First-principles data

1. RuI₂Br (#40): r2SCAN+rVV10 orbital-resolved DOS at E_F for Ru 4d (eV⁻¹ per Ru atom) 1.07, orbital-resolved DOS at E_F for I 5p (eV⁻¹ per I atom) 0.29, orbital-resolved DOS at E_F for Br 4p (eV⁻¹ per Br atom) 0.15
2. U₂CeLi₃S₆ (#12): r²SCAN orbital-resolved DOS at E_F for Ce 5d (eV⁻¹ per Ce atom) 0.096, orbital-resolved DOS at E_F for Ce 4f (eV⁻¹ per Ce atom) 0.31, orbital-resolved DOS at E_F for U 6d (eV⁻¹ per U atom) 0.10, orbital-resolved DOS at E_F for U 5f (eV⁻¹ per U atom) 0.35, orbital-resolved DOS at E_F for S 3p (eV⁻¹ per S atom) 0.024
3. Y2NiAuAl4 (Amm2): r²SCAN orbital-resolved DOS at E_F for Y 4d (eV⁻¹ per Y atom) 0.37, orbital-resolved DOS at E_F for Ni 3d (eV⁻¹ per Ni atom) 0.18, orbital-resolved DOS at E_F for Au 5d (eV⁻¹ per Au atom) 0.044, orbital-resolved DOS at E_F for Al 3p (eV⁻¹ per Al atom) 0.15
4. MnCuSrS₃ (#11): r²SCAN orbital-resolved DOS at E_F for Sr 4d (eV⁻¹ per Sr atom) 0.079, orbital-resolved DOS at E_F for Cu 3d (eV⁻¹ per Cu atom) 0.35, orbital-resolved DOS at E_F for Mn 3d (eV⁻¹ per Mn atom) 0.43, orbital-resolved DOS at E_F for S 3p (eV⁻¹ per S atom) 0.35
5. GaZn₄Cu₃La₂ (#115): r²SCAN orbital-resolved DOS at E_F for La 5d (eV⁻¹ per La atom) 1.46, orbital-resolved DOS at E_F for La 4f (eV⁻¹ per La atom) 0.11, orbital-resolved DOS at E_F for Cu 3d (eV⁻¹ per Cu atom) 0.094, orbital-resolved DOS at E_F for Zn 3d (eV⁻¹ per Zn atom) 0.013, orbital-resolved DOS at E_F for Ga 4s (eV⁻¹ per Ga atom) 0.051, orbital-resolved DOS at E_F for Ga 4p (eV⁻¹ per Ga atom) 0.61
6. La8Bi3Te4Se (R-3m): r2SCAN+rVV10 orbital-resolved DOS at E_F for Se 4p (eV⁻¹ per Se atom) 0.035
7. Ta6Ni16Ge7 (Fm-3m): r²SCAN orbital-resolved DOS at E_F for Ta 5d (eV⁻¹ per Ta atom) 0.85, orbital-resolved DOS at E_F for Ni 3d (eV⁻¹ per Ni atom) 0.64, orbital-resolved DOS at E_F for Ge 4s (eV⁻¹ per Ge atom) 0.024, orbital-resolved DOS at E_F for Ge 4p (eV⁻¹ per Ge atom) 0.22
8. Ir₄Zr₂P₃ (#189): r²SCAN orbital-resolved DOS at E_F for Zr 4d (eV⁻¹ per Zr atom) 0.32, orbital-resolved DOS at E_F for Ir 5d (eV⁻¹ per Ir atom) 0.14, orbital-resolved DOS at E_F for P 3p (eV⁻¹ per P atom) 0.068
9. Ta2NbIn (P4/mmm): r²SCAN orbital-resolved DOS at E_F for Ta 5d (eV⁻¹ per Ta atom) 0.59, orbital-resolved DOS at E_F for Nb 4d (eV⁻¹ per Nb atom) 0.37, orbital-resolved DOS at E_F for In 5s (eV⁻¹ per In atom) 0.005, orbital-resolved DOS at E_F for In 5p (eV⁻¹ per In atom) 0.063
10. La2Fe2Ga (Immm): r²SCAN orbital-resolved DOS at E_F for La 5d (eV⁻¹ per La atom) 0.62, orbital-resolved DOS at E_F for La 4f (eV⁻¹ per La atom) 0.077, orbital-resolved DOS at E_F for Fe 3d (eV⁻¹ per Fe atom) 0.73, orbital-resolved DOS at E_F for Ga 4s (eV⁻¹ per Ga atom) 0.019, orbital-resolved DOS at E_F for Ga 4p (eV⁻¹ per Ga atom) 0.34
11. AlNbTi₂C (#123): r²SCAN orbital-resolved DOS at E_F for Ti 3d (eV⁻¹ per Ti atom) 0.46, orbital-resolved DOS at E_F for Nb 4d (eV⁻¹ per Nb atom) 0.33, orbital-resolved DOS at E_F for Al 3p (eV⁻¹ per Al atom) 0.019, orbital-resolved DOS at E_F for C 2p (eV⁻¹ per C atom) 0.030
12. Nb3FeRu2 (Cmmm): r²SCAN orbital-resolved DOS at E_F for Nb 4d (eV⁻¹ per Nb atom) 0.60, orbital-resolved DOS at E_F for Fe 3d (eV⁻¹ per Fe atom) 0.29, orbital-resolved DOS at E_F for Ru 4d (eV⁻¹ per Ru atom) 0.42
13. Ni₄CaBaSi₂ (#187): r²SCAN orbital-resolved DOS at E_F for Ba 5d (eV⁻¹ per Ba atom) 0.63, orbital-resolved DOS at E_F for Ca 3d (eV⁻¹ per Ca atom) 0.27, orbital-resolved DOS at E_F for Ni 3d (eV⁻¹ per Ni atom) 0.62, orbital-resolved DOS at E_F for Si 3p (eV⁻¹ per Si atom) 0.48
14. Pd₉Mg₂Sc (#123): r²SCAN orbital-resolved DOS at E_F for Sc 3d (eV⁻¹ per Sc atom) 0.64, orbital-resolved DOS at E_F for Pd 4d (eV⁻¹ per Pd atom) 0.92
15. Sn₃AuAs (#12): r2SCAN+rVV10 orbital-resolved DOS at E_F for Au 5d (eV⁻¹ per Au atom) 0.098, orbital-resolved DOS at E_F for Sn 5s (eV⁻¹ per Sn atom) 0.084, orbital-resolved DOS at E_F for Sn 5p (eV⁻¹ per Sn atom) 0.40, orbital-resolved DOS at E_F for As 4s (eV⁻¹ per As atom) 0.056, orbital-resolved DOS at E_F for As 4p (eV⁻¹ per As atom) 0.16
16. TiZrTe₄ (#10): r2SCAN+rVV10 orbital-resolved DOS at E_F for Zr 4d (eV⁻¹ per Zr atom) 0.45, orbital-resolved DOS at E_F for Ti 3d (eV⁻¹ per Ti atom) 0.84, orbital-resolved DOS at E_F for Te 5s (eV⁻¹ per Te atom) 0.006, orbital-resolved DOS at E_F for Te 5p (eV⁻¹ per Te atom) 0.15
17. LaFe2B6 (Immm): r²SCAN orbital-resolved DOS at E_F for La 5d (eV⁻¹ per La atom) 0.17, orbital-resolved DOS at E_F for La 4f (eV⁻¹ per La atom) 0.094, orbital-resolved DOS at E_F for Fe 3d (eV⁻¹ per Fe atom) 0.75, orbital-resolved DOS at E_F for B 2p (eV⁻¹ per B atom) 0.12
18. BiPd₅Sc₆ (#71): r²SCAN orbital-resolved DOS at E_F for Sc 3d (eV⁻¹ per Sc atom) 0.59, orbital-resolved DOS at E_F for Pd 4d (eV⁻¹ per Pd atom) 0.17, orbital-resolved DOS at E_F for Bi 6s (eV⁻¹ per Bi atom) 0.019, orbital-resolved DOS at E_F for Bi 6p (eV⁻¹ per Bi atom) 0.19
19. InWNb₁₄ (#123): r²SCAN orbital-resolved DOS at E_F for Nb 4d (eV⁻¹ per Nb atom) 1.05, orbital-resolved DOS at E_F for W 5d (eV⁻¹ per W atom) 0.65, orbital-resolved DOS at E_F for In 5s (eV⁻¹ per In atom) 0.076, orbital-resolved DOS at E_F for In 5p (eV⁻¹ per In atom) 0.36
20. InAuPtPd (#47): r²SCAN orbital-resolved DOS at E_F for Pd 4d (eV⁻¹ per Pd atom) 0.093, orbital-resolved DOS at E_F for Pt 5d (eV⁻¹ per Pt atom) 0.11, orbital-resolved DOS at E_F for Au 5d (eV⁻¹ per Au atom) 0.036, orbital-resolved DOS at E_F for In 5s (eV⁻¹ per In atom) 0.097, orbital-resolved DOS at E_F for In 5p (eV⁻¹ per In atom) 0.16
21. Ga₉Co₄Zr₁₁ (#65): r²SCAN orbital-resolved DOS at E_F for Zr 4d (eV⁻¹ per Zr atom) 0.53, orbital-resolved DOS at E_F for Co 3d (eV⁻¹ per Co atom) 0.52, orbital-resolved DOS at E_F for Ga 4s (eV⁻¹ per Ga atom) 0.016, orbital-resolved DOS at E_F for Ga 4p (eV⁻¹ per Ga atom) 0.14
22. GaZnPd₂Sr (#119): r²SCAN orbital-resolved DOS at E_F for Sr 4d (eV⁻¹ per Sr atom) 0.37, orbital-resolved DOS at E_F for Pd 4d (eV⁻¹ per Pd atom) 0.19, orbital-resolved DOS at E_F for Zn 3d (eV⁻¹ per Zn atom) 0.007, orbital-resolved DOS at E_F for Ga 4s (eV⁻¹ per Ga atom) 0.065, orbital-resolved DOS at E_F for Ga 4p (eV⁻¹ per Ga atom) 0.59
23. vanadium disulfide (#186): r2SCAN+rVV10 orbital-resolved DOS at E_F for V 3d (eV⁻¹ per V atom) 0.34, orbital-resolved DOS at E_F for S 3p (eV⁻¹ per S atom) 0.022
24. Ga₂Rh₅Ge (#55): r²SCAN orbital-resolved DOS at E_F for Rh 4d (eV⁻¹ per Rh atom) 0.65, orbital-resolved DOS at E_F for Ga 4s (eV⁻¹ per Ga atom) 0.017, orbital-resolved DOS at E_F for Ga 4p (eV⁻¹ per Ga atom) 0.046, orbital-resolved DOS at E_F for Ge 4s (eV⁻¹ per Ge atom) 0.014, orbital-resolved DOS at E_F for Ge 4p (eV⁻¹ per Ge atom) 0.089
25. NbTaTi₁₄ (#38): r²SCAN orbital-resolved DOS at E_F for Ti 3d (eV⁻¹ per Ti atom) 0.84, orbital-resolved DOS at E_F for Ta 5d (eV⁻¹ per Ta atom) 0.57, orbital-resolved DOS at E_F for Nb 4d (eV⁻¹ per Nb atom) 0.64
26. FeTiAs (#189): r²SCAN orbital-resolved DOS at E_F for Ti 3d (eV⁻¹ per Ti atom) 0.77, orbital-resolved DOS at E_F for Fe 3d (eV⁻¹ per Fe atom) 0.50, orbital-resolved DOS at E_F for As 4s (eV⁻¹ per As atom) 0.005, orbital-resolved DOS at E_F for As 4p (eV⁻¹ per As atom) 0.072
27. PdScAs (#189): r²SCAN orbital-resolved DOS at E_F for Sc 3d (eV⁻¹ per Sc atom) 0.28, orbital-resolved DOS at E_F for Pd 4d (eV⁻¹ per Pd atom) 0.043, orbital-resolved DOS at E_F for As 4s (eV⁻¹ per As atom) 0.003, orbital-resolved DOS at E_F for As 4p (eV⁻¹ per As atom) 0.050
28. TiScGe (#139): r²SCAN orbital-resolved DOS at E_F for Sc 3d (eV⁻¹ per Sc atom) 0.68, orbital-resolved DOS at E_F for Ti 3d (eV⁻¹ per Ti atom) 0.67, orbital-resolved DOS at E_F for Ge 4s (eV⁻¹ per Ge atom) 0.004, orbital-resolved DOS at E_F for Ge 4p (eV⁻¹ per Ge atom) 0.10
29. AlNi₃Si₂ (#164): r²SCAN orbital-resolved DOS at E_F for Ni 3d (eV⁻¹ per Ni atom) 0.20, orbital-resolved DOS at E_F for Al 3p (eV⁻¹ per Al atom) 0.13, orbital-resolved DOS at E_F for Si 3p (eV⁻¹ per Si atom) 0.18
30. AlGa₃La₃ (#12): r²SCAN orbital-resolved DOS at E_F for La 5d (eV⁻¹ per La atom) 0.79, orbital-resolved DOS at E_F for La 4f (eV⁻¹ per La atom) 0.068, orbital-resolved DOS at E_F for Ga 4s (eV⁻¹ per Ga atom) 0.021, orbital-resolved DOS at E_F for Ga 4p (eV⁻¹ per Ga atom) 0.31, orbital-resolved DOS at E_F for Al 3p (eV⁻¹ per Al atom) 0.15
31. In₄ZnTi₅ (#123): r²SCAN orbital-resolved DOS at E_F for Ti 3d (eV⁻¹ per Ti atom) 0.85, orbital-resolved DOS at E_F for Zn 3d (eV⁻¹ per Zn atom) 0.012, orbital-resolved DOS at E_F for In 5s (eV⁻¹ per In atom) 0.007, orbital-resolved DOS at E_F for In 5p (eV⁻¹ per In atom) 0.098
32. Au₃Mn (#194): r²SCAN orbital-resolved DOS at E_F for Mn 3d (eV⁻¹ per Mn atom) 0.29, orbital-resolved DOS at E_F for Au 5d (eV⁻¹ per Au atom) 0.086